Calculations on a gallium-on-selenium antisite in chalcopyrite AGSe (at the allowed chemical potentials that minimize its formation energy) with r2SCAN+rVV10 with HSE06 band edges (remark: further charges may be stable) yield a formation energy ΔEf with the Fermi level at the center of the bandgap of 2.76 eV.
With r2SCAN with HSE06 band edges, we obtain for substitutional lanthanum on the strontium site in SrCa5S6 [#12] (at the allowed chemical potentials that minimize its formation energy) (remark: further charges may be stable) a formation energy ΔEf with the Fermi level at the center of the bandgap of -1.01 eV.
With r2SCAN with HSE06 band edges, we obtain for an interstitial hydrogen atom in Mg6ZrO8 [#225] (at the allowed chemical potentials that minimize its formation energy) (remark: The perfect crystal gains by a distortion that a defect or a carrier set off in another calculation, so it is probably unstable at 0 K, and these numbers are for the undistorted form) a formation energy ΔEf with the Fermi level at the center of the bandgap of 0.57 eV.
With r2SCAN with HSE06 band edges, we obtain for substitutional chromium on the zinc site in La3ZnAlS7 [#173] (at the allowed chemical potentials that minimize its formation energy) (remark: further charges may be stable) a formation energy ΔEf with the Fermi level at the center of the bandgap of 0.07 eV.
With r2SCAN with HSE06 band edges, we obtain for substitutional gallium on the titanium site in rutile (titanium dioxide) (at the allowed chemical potentials that minimize its formation energy) a formation energy ΔEf with the Fermi level at the center of the bandgap of 0.39 eV.
With r2SCAN+rVV10 with HSE06 band edges, we obtain for an interstitial hydrogen atom in ZnInAsTe [#160] (at the allowed chemical potentials that minimize its formation energy) (remark: further charges may be stable) a formation energy ΔEf with the Fermi level at the center of the bandgap of 1.75 eV.
Calculations on substitutional oxygen on the chlorine site in NbSe2Cl2 [#2] (Wyckoff 2i, x = 0.16, y = 0.99, z = 0.78, growth conditions giving the defect its lowest formation energy) with r2SCAN+rVV10 with HSE06 band edges yield a formation energy ΔEf with the Fermi level at the center of the bandgap of 1.42 eV.
Calculations on Pd vacancy in PdGeO4 [C2/m] (in equilibrium with the phases into which the crystal would decompose) with r2SCAN+rVV10 with HSE06 band edges yield a formation energy ΔEf with the Fermi level at the center of the bandgap of 4.95 eV.
Calculations on an interstitial sodium atom in quartz (silica) [#154] (at the allowed chemical potentials that minimize its formation energy) with r2SCAN with HSE06 band edges (remark: further charges may be stable) yield a formation energy ΔEf with the Fermi level at the center of the bandgap of -0.12 eV.
Calculations on a vacancy on the copper sublattice in AgCuAl2Te4 [#121] (at the allowed chemical potentials that minimize its formation energy) with r2SCAN+rVV10 with HSE06 band edges yield a formation energy ΔEf with the Fermi level at the center of the bandgap of -0.32 eV.
With r2SCAN with HSE06 band edges, we obtain for interstitial H in SrCaNF [R3m] (in the growth that favours it most) (remark: further charges may be stable) a formation energy ΔEf with the Fermi level at the center of the bandgap of 0.24 eV.
Calculations on an yttrium self-interstitial in La3YO6 [#148] (at the allowed chemical potentials that minimize its formation energy) with r2SCAN with HSE06 band edges (remark: further charges may be stable) yield a formation energy ΔEf with the Fermi level at the center of the bandgap of -1.52 eV.
With r2SCAN+rVV10 with HSE06 band edges, we obtain for substitutional aluminum on the magnesium site in Ca2MgAs2 [#36] (at the allowed chemical potentials that minimize its formation energy) a formation energy ΔEf with the Fermi level at the center of the bandgap of 0.13 eV.
Calculations on substitutional arsenic on the germanium site in yavapaiite-type BaGe(PO4)2 [#12] (at the allowed chemical potentials that minimize its formation energy) with r2SCAN with HSE06 band edges yield a formation energy ΔEf with the Fermi level at the center of the bandgap of 0.74 eV.
Calculations on a vacancy on the tellurium sublattice in Cu2ZnSiTe2S2 [#5] (at the allowed chemical potentials that minimize its formation energy) with r2SCAN with HSE06 band edges yield a formation energy ΔEf with the Fermi level at the center of the bandgap of 2.17 eV.
With r2SCAN+rVV10 with HSE06 band edges, we obtain for F on S's site in Nb2S9 [P-1] (site 2i at 0.4 0.09 0.21, in the growth that favours it most) a formation energy ΔEf with the Fermi level at the center of the bandgap of 0.43 eV.